Formula & Space group & Functional & Result \\
\hline
Th5Pb4 & P63/mcm, #193 & r2SCAN & interband imaginary permittivity ε″ at 3 eV 15; interband imaginary permittivity ε″ at 5 eV 11 \\
CaNi2P2 & I4/mmm & r2SCAN & interband imaginary permittivity ε″ at 3 eV 11; interband imaginary permittivity ε″ at 5 eV 6.1 \\
Y4Ga2Sn5 & P2/m & r2SCAN & interband imaginary permittivity ε″ at 3 eV 15; interband imaginary permittivity ε″ at 5 eV 7.3 \\
Sr3Ir2Zn4 & C2/m, #12 & r2SCAN & interband imaginary permittivity ε″ at 3 eV 8.8; interband imaginary permittivity ε″ at 5 eV 3.5 \\
Hf2MnGa & P4/mmm, #123 & r2SCAN & interband imaginary permittivity ε″ at 3 eV 22; interband imaginary permittivity ε″ at 5 eV 9.6 \\
ZrFe4Ir & F-43m & r2SCAN & interband imaginary permittivity ε″ at 3 eV 18; interband imaginary permittivity ε″ at 5 eV 11 \\
CaFe4P12 & Im-3 & r2SCAN & interband imaginary permittivity ε″ at 0.5 eV 28; interband imaginary permittivity ε″ at 0.75 eV 14; interband imaginary permittivity ε″ at 1 eV 5.7; interband imaginary permittivity ε″ at 1.25 eV 3.2; interband imaginary permittivity ε″ at 1.5 eV 5.6; interband imaginary permittivity ε″ at 2 eV 4.8 \\
SrSc4Pd5 & P4/mmm, #123 & r2SCAN & interband imaginary permittivity ε″ at 0.5 eV 45; interband imaginary permittivity ε″ at 0.75 eV 49; interband imaginary permittivity ε″ at 1 eV 30; interband imaginary permittivity ε″ at 1.25 eV 22; interband imaginary permittivity ε″ at 1.5 eV 11; interband imaginary permittivity ε″ at 2 eV 6.4 \\
MgPd12Al3 & P4/mmm, #123 & r2SCAN & interband imaginary permittivity ε″ at 0.5 eV 65; interband imaginary permittivity ε″ at 0.75 eV 38; interband imaginary permittivity ε″ at 1 eV 29; interband imaginary permittivity ε″ at 1.25 eV 23; interband imaginary permittivity ε″ at 1.5 eV 22; interband imaginary permittivity ε″ at 2 eV 28 \\
Ti6AsN4 & Cmcm & r2SCAN & interband imaginary permittivity ε″ at 0.5 eV 87; interband imaginary permittivity ε″ at 0.75 eV 66; interband imaginary permittivity ε″ at 1 eV 43; interband imaginary permittivity ε″ at 1.25 eV 34; interband imaginary permittivity ε″ at 1.5 eV 28; interband imaginary permittivity ε″ at 2 eV 20 \\
Au6AlBi & P4/mmm, #123 & r2SCAN & interband imaginary permittivity ε″ at 3 eV 10; interband imaginary permittivity ε″ at 5 eV 4.9 \\
LaNiCu2 & Cmcm, #63 & r2SCAN & interband imaginary permittivity ε″ at 3 eV 14; interband imaginary permittivity ε″ at 5 eV 6.3 \\
Sr2MgRh4Bi3 & P-4m2 & r2SCAN & interband imaginary permittivity ε″ at 0.5 eV 56; interband imaginary permittivity ε″ at 0.75 eV 35; interband imaginary permittivity ε″ at 1 eV 30; interband imaginary permittivity ε″ at 1.25 eV 21; interband imaginary permittivity ε″ at 1.5 eV 17; interband imaginary permittivity ε″ at 2 eV 16 \\
Ag4SeF2 & Fdd2 & r2SCAN & interband imaginary permittivity ε″ at 3 eV 2.4; interband imaginary permittivity ε″ at 5 eV 5.4 \\
La2Pd2Bi & P4/mbm, #127 & r2SCAN+rVV10 & interband imaginary permittivity ε″ at 3 eV 15; interband imaginary permittivity ε″ at 5 eV 7.5 \\
Sc3CSbN & P-3m1, #164 & r2SCAN & interband imaginary permittivity ε″ at 3 eV 8.8; interband imaginary permittivity ε″ at 5 eV 7.6 \\
NiRh2Zn8 & Immm & r2SCAN & interband imaginary permittivity ε″ at 3 eV 10; interband imaginary permittivity ε″ at 5 eV 8.3 \\
SrNi2Ir & R-3m, #166 & r2SCAN & interband imaginary permittivity ε″ at 0.5 eV 30; interband imaginary permittivity ε″ at 0.75 eV 24; interband imaginary permittivity ε″ at 1 eV 23; interband imaginary permittivity ε″ at 1.25 eV 31; interband imaginary permittivity ε″ at 1.5 eV 33; interband imaginary permittivity ε″ at 2 eV 19 \\
MgAg5Au6 & Cmmm, #65 & r2SCAN & interband imaginary permittivity ε″ at 3 eV 5.5; interband imaginary permittivity ε″ at 5 eV 4.5 \\
MgMo4Ir5 & P4/mmm, #123 & r2SCAN & interband imaginary permittivity ε″ at 0.5 eV 50; interband imaginary permittivity ε″ at 0.75 eV 41; interband imaginary permittivity ε″ at 1 eV 43; interband imaginary permittivity ε″ at 1.25 eV 40; interband imaginary permittivity ε″ at 1.5 eV 41; interband imaginary permittivity ε″ at 2 eV 34 \\
VMnB & P-62m, #189 & r2SCAN & interband imaginary permittivity ε″ at 0.5 eV 20; interband imaginary permittivity ε″ at 0.75 eV 20; interband imaginary permittivity ε″ at 1 eV 30; interband imaginary permittivity ε″ at 1.25 eV 36; interband imaginary permittivity ε″ at 1.5 eV 43; interband imaginary permittivity ε″ at 2 eV 36 \\
Y2CuSn3 & Fmmm, #69 & r2SCAN & interband imaginary permittivity ε″ at 3 eV 15; interband imaginary permittivity ε″ at 5 eV 7.7 \\
PdPtAg2 & P63/mmc, #194 & r2SCAN & interband imaginary permittivity ε″ at 3 eV 10; interband imaginary permittivity ε″ at 5 eV 4.9 \\
Ba2La4Sb3O2 & I4/mmm, #139 & r2SCAN+rVV10 & interband imaginary permittivity ε″ at 0.5 eV 18; interband imaginary permittivity ε″ at 0.75 eV 20; interband imaginary permittivity ε″ at 1 eV 5.4; interband imaginary permittivity ε″ at 1.25 eV 7.4; interband imaginary permittivity ε″ at 1.5 eV 6.2; interband imaginary permittivity ε″ at 2 eV 4.0 \\
Y8Te4SeS3 & R-3m, #166 & r2SCAN+rVV10 & interband imaginary permittivity ε″ at 0.5 eV 67; interband imaginary permittivity ε″ at 0.75 eV 37; interband imaginary permittivity ε″ at 1 eV 17; interband imaginary permittivity ε″ at 1.25 eV 10; interband imaginary permittivity ε″ at 1.5 eV 9.0; interband imaginary permittivity ε″ at 2 eV 13 \\
TiCuSn & I4/mmm, #139 & r2SCAN & interband imaginary permittivity ε″ at 0.5 eV 33; interband imaginary permittivity ε″ at 0.75 eV 23; interband imaginary permittivity ε″ at 1 eV 24; interband imaginary permittivity ε″ at 1.25 eV 28; interband imaginary permittivity ε″ at 1.5 eV 28; interband imaginary permittivity ε″ at 2 eV 18 \\
MnNi2Zn & Fm-3m & r2SCAN & interband imaginary permittivity ε″ at 0.5 eV 24; interband imaginary permittivity ε″ at 0.75 eV 16; interband imaginary permittivity ε″ at 1 eV 17; interband imaginary permittivity ε″ at 1.25 eV 17; interband imaginary permittivity ε″ at 1.5 eV 16; interband imaginary permittivity ε″ at 2 eV 14 \\
ScTa6Sn6 & P6/mmm, #191 & r2SCAN & interband imaginary permittivity ε″ at 3 eV 15; interband imaginary permittivity ε″ at 5 eV 14 \\
Ca3Al2Sn4 & C2/m, #12 & r2SCAN & interband imaginary permittivity ε″ at 0.5 eV 9.4; interband imaginary permittivity ε″ at 0.75 eV 10; interband imaginary permittivity ε″ at 1 eV 20; interband imaginary permittivity ε″ at 1.25 eV 27; interband imaginary permittivity ε″ at 1.5 eV 29; interband imaginary permittivity ε″ at 2 eV 21 \\
Ag2In3Ga9 & Immm & r2SCAN & interband imaginary permittivity ε″ at 0.5 eV 179; interband imaginary permittivity ε″ at 0.75 eV 114; interband imaginary permittivity ε″ at 1 eV 84; interband imaginary permittivity ε″ at 1.25 eV 70; interband imaginary permittivity ε″ at 1.5 eV 57; interband imaginary permittivity ε″ at 2 eV 30 \\
Ti4CSb2N & P-3m1 & r2SCAN & interband imaginary permittivity ε″ at 3 eV 11; interband imaginary permittivity ε″ at 5 eV 12 \\
Ce7Ni3 & P63mc & r2SCAN & interband imaginary permittivity ε″ at 0.5 eV 127; interband imaginary permittivity ε″ at 0.75 eV 87; interband imaginary permittivity ε″ at 1 eV 58; interband imaginary permittivity ε″ at 1.25 eV 41; interband imaginary permittivity ε″ at 1.5 eV 32; interband imaginary permittivity ε″ at 2 eV 22 \\